Task: estimate the PBEsol result for famatinite-type InGa3N4.
Answer: unit cell volume 196.8 Å³ and number of formula units Z 2

Q: What does PBEsol give for Ga2BP3 (space group I-4m2, #119)?
A: The unit cell volume is 203.6 Å³, the number of formula units Z is 2 and the volume per atom is 16.96 Å³.

Q: What does r2SCAN give for RbCaVO4 (space group P21/m, #11)?
A: The unit cell volume (14 atoms) is 244.9 Å³.

Q: What does r2SCAN give for ScMg5 (space group Cmmm, #65)?
A: The unit cell volume (Z = 2) is 273.1 Å³.

Q: What does PBEsol give for ZnReO3 (space group R-3, #148)?
A: The unit cell volume (hexagonal axes, Z = 6) is 308.0 Å³.

Task: estimate the PBEsol result for corundum-type vanadium trioxide (remark: doubtful).
Answer: unit cell volume (hexagonal axes, Z = 6) 281.3 Å³

Q: What does PBEsol give for Li2PdSb (space group F-43m, #216)?
A: The unit cell volume (Z = 4) is 249.4 Å³.

Task: estimate the r2SCAN result for Zr3NiAgCuAl3 (space group P-6, #174).
Answer: unit cell volume (9 atoms) 153.0 Å³

Q: What does PBE+D3 give for MgZnSe2 (space group P63mc, #186)?
A: The unit cell volume (8 atoms) is 194.2 Å³ and the volume per atom is 24.27 Å³.

Task: estimate the r2SCAN result for SrNi4Si (space group Pnma, #62).
Answer: unit cell volume (Z = 4) 360.0 Å³ and volume per atom 15.00 Å³

Q: What does PET-OMat-S (machine-learned potential) give for SbTe4 (space group P4/mcc, #124)?
A: The unit cell volume (Z = 2) is 340.7 Å³.

Task: estimate the r2SCAN result for KSn2BrF4 (space group P4/mmm).
Answer: unit cell volume (Z = 1) 155.4 Å³ and volume per atom 19.43 Å³